ordered LaAs₀.₅Sb₀.₃₇₅P₀.₁₂₅ (space group I4/mmm), +4.5% [001] uniaxial strain, lateral dimensions fixed | PBEsol | calculated energy gap: 0.00 eV